Simulation summary

We ran WC on Cr2NiAu (P4/mmm) and found that its total spin moment is 0.00 μB/formula unit.

When MgCuOF₂ (P1) is calculated with r²SCAN, the total spin moment is 0.01 μB/formula unit.

When Ti₂ZrBa₃O₉ (P3̄m1) is calculated with r²SCAN+rVV10, the total spin moment is 0.00 μB/formula unit.

We ran r²SCAN on SnHgLi₂Se₄ (I4̄2m) and found that its total spin moment is 0.00 μB/formula unit.

When Cr₃FeO₈ (Cmmm) is calculated with r²SCAN, the total spin moment is 4.00 μB/formula unit.

When AlAg₂Zr₂Li (P4/mmm) is calculated with r²SCAN, the total spin moment is 0.00 μB/formula unit.

When Mo₃GaN₅ (P1) is calculated with r²SCAN, the total spin moment is 0.02 μB/formula unit.

We ran SCAN on Ba₃Mn₂O₈ (barium hypomanganate) (R3̄m) (remark: other calculations of this phase find no net moment) and found that its total spin moment is 4.00 μB/formula unit.

We ran PBEsol on InCo₄O₈ (F4̄3m) and found that its total spin moment is 0.98 μB/formula unit.

We ran TPSS on TaNb2MoCo8 (P-4m2) (remark: another spin order may be lower) and found that its total spin moment is 3.99 μB/formula unit.

When B₂Te₃S₆ (R3̄c) is calculated with r²SCAN, the total spin moment is 0.00 μB/formula unit.

We ran rMS-RPBEl on EuC₂ (europium dicarbide) (C2/c) (remark: other calculations of this phase find no net moment) and found that its total spin moment is 6.85 μB/formula unit.

We ran HSEsol on Ag₂PdCl₄ (silver tetrachloropalladate(II)) (C2/m) and found that its total spin moment is 0.00 μB/formula unit.

When Bi₂Ge₂TeSe₂S₂ (P3̄m1) is calculated with r²SCAN+D4, the total spin moment is 0.00 μB/formula unit.

We ran r²SCAN+U on PuY₂Rb₃O₆ (C2/m) and found that its total spin moment is 0.00 μB/formula unit.

When Pb₇Tl₂K₆ (P1) is calculated with r²SCAN, the total spin moment is 0.00 μB/formula unit.

When GeSi₂O₆ (C2/c) is calculated with PBE, the total spin moment is 0.00 μB/formula unit.

When AlFeBP₃O₁₂ (P3̄) is calculated with PBE0 (remark: the magnetic order is undecided), the total spin moment is 0.00 μB/formula unit.

We ran r²SCAN on Ga₄CaSr (P6̄m2) and found that its total spin moment is 0.00 μB/formula unit.

When GaMg₃Ba (P2₁/m) is calculated with r²SCAN, the total spin moment is 0.00 μB/formula unit.

When GaAuV₂ (P4/nmm) is calculated with r²SCAN, the total spin moment is 0.00 μB/formula unit.

We ran PBE on PdCo₇Fe₂ (P3m1) (remark: another spin order may be lower) and found that its total spin moment is 16.62 μB/formula unit.

We ran PBEsol on RhIrFe₆Ti₈ (I4/mmm) (remark: another spin order may be lower) and found that its total spin moment is 0.90 μB/formula unit.

We ran LDA (VWN) on L11 CuNi (R3̄m) (remark: doubtful) and found that its total spin moment is 0.00 μB/formula unit.

When Fe₂AsSb (Amm2) is calculated with PBEsol (remark: another spin order may be lower), the total spin moment is 2.06 μB/formula unit.

When VPSO₇ (P2₁) is calculated with r²SCAN+rVV10 (remark: the magnetic order is undecided), the total spin moment is 2.0 μB/formula unit.

We ran PBE+U on GaGdB₄ (Cmmm) and found that its total spin moment is 0.00 μB/formula unit.

We ran r²SCAN+D4 on Ti₂PTe₂ (R3̄m) and found that its total spin moment is 0.00 μB/formula unit.

We ran r²SCAN+U on LiNiO₂ (lithium nickel dioxide) (C2/m) and found that its total spin moment is 0.00 μB/formula unit.

When Sr₁₅SiO₁₆ (R3m) is calculated with r²SCAN, the total spin moment is 0.00 μB/formula unit.

When CuFe₃Pr₂B₄ (C222) is calculated with PBEsol (remark: another spin order may be lower), the total spin moment is 3.62 μB/formula unit.

We ran r²SCAN on Si₂₆BC₂₄N (Pm) and found that its total spin moment is 0.00 μB/formula unit.